{"compound": "ZnNi8Ca3", "space_group": "R3m", "method": "r²SCAN", "remark": "metallic, and in good metals electrons carry most of the heat", "bulk over shear modulus": 2.47, "longitudinal sound speed [km/s]": 5.20, "transverse sound speed [km/s]": 2.67, "mean sound speed [km/s]": 2.99, "Debye temperature [K]": 367, "minimum lattice thermal conductivity [W/(m K)]": 1.0}
{"compound": "ZrCu2Sr2Se5", "space_group": "C2/m", "method": "r²SCAN", "bulk over shear modulus": 1.91, "longitudinal sound speed [km/s]": 3.99, "transverse sound speed [km/s]": 2.21, "mean sound speed [km/s]": 2.47, "Debye temperature [K]": 256, "minimum lattice thermal conductivity [W/(m K)]": 0.57}
{"compound": "LaTaNbRu2", "space_group": "I-4m2", "method": "r²SCAN", "remark": "metallic, and in good metals electrons carry most of the heat", "bulk over shear modulus": 4.42, "longitudinal sound speed [km/s]": 4.34, "transverse sound speed [km/s]": 1.81, "mean sound speed [km/s]": 2.05, "Debye temperature [K]": 221, "minimum lattice thermal conductivity [W/(m K)]": 0.58}
{"compound": "Al5PdRh4", "space_group": "P4/mmm", "method": "r²SCAN", "remark": "metallic, and in good metals electrons carry most of the heat", "bulk over shear modulus": 2.04, "longitudinal sound speed [km/s]": 6.46, "transverse sound speed [km/s]": 3.51, "mean sound speed [km/s]": 3.92, "Debye temperature [K]": 491, "minimum lattice thermal conductivity [W/(m K)]": 1.3}